First-principles data

compound & symmetry & method & result \\
\hline
Au1 Mg1 Pd1 Sn1 & #216 & DFT (r2SCAN) & 5p orbital population per Sn atom (occupied states) 3.3; barycentre of the filled part of the Sn 5p band referenced to the Fermi energy -3.93 eV \\
Cs2 O4 Te1 & #62 & DFT (r2SCAN) & shear elastic modulus 6.9 GPa; Young's modulus (Y) 18.6 GPa; Poisson ratio (ν) 0.35; density 4.54 g/cm³; bulk modulus B 20.6 GPa; universal anisotropy index A^U 3.3 \\